Calculated properties

formula; symmetry; functional; result
KTi2N3; P-3m1; DFT-PBEsol; static εr 85.8
trigonal triniobium octachloride; P3m1; r2SCAN+rVV10; total magnetic moment per atom 0.00 μB per atom
cubic GaMg3; Pm-3m; DFT-PBE; total magnetic moment per atom 0.00 μB per atom
KSnO2F; P4/mmm; DFT-r2SCAN; cell volume per atom 13.8 Å³/atom
CaZn3O4; C2/m; SevenNet-l3i5 (machine-learned potential); lowest optical phonon frequency at Γ (imaginary shown as negative) 101.5 cm^-1
tetragonal Ta2BaO5F2; I4/mmm; DFT-HSE06; calculated min. direct gap 4.00 eV
Ca3AsN; P63/mmc; r2SCAN+rVV10; total magnetic moment per atom 0.00 μB per atom
monoclinic Pd2Li9; C2/m; DFT-r2SCAN; "D_calc 2.63 g cm⁻³; energy above the convex hull of competing phases 13 meV atom⁻¹; atomization energy per atom 2.22 eV atom⁻¹; density of states at the Fermi level 0.30 per eV per atom"
orthorhombic zinc selenite; Pnma; DFT-r2SCAN; "frequency of the highest optical mode at q = 0 neglecting LO–TO splitting 785 cm^-1; Raman shift of the strongest line from 700 to 1400 cm⁻¹ 750 cm^-1; scattering efficiency S of the strongest band at Raman shifts from 700 to 1400 cm⁻¹ 705.9 10⁻⁹ per cm and steradian; Raman efficiency summed over all non-longitudinal modes between 700 and 1400 cm⁻¹ 730.3 10⁻⁹ per cm and steradian; area of the most intense Raman band in the 700–1400 cm⁻¹ range as a percentage of the full-spectrum area 54 %"
monoclinic CuGe2P3; Cc; DFT-r2SCAN; optical permittivity ε_opt 15.69
RuIrAgCu; P3m1; DFT-r2SCAN; lowest optical phonon frequency at Γ (imaginary shown as negative) 55.12 cm^-1
MnCeO3 perovskite; Pnma; DFT-r2SCAN; "D_calc 6.66 g cm⁻³; atomization energy per atom 6.12 eV atom⁻¹; density of states at the Fermi level 0.765 per eV per atom"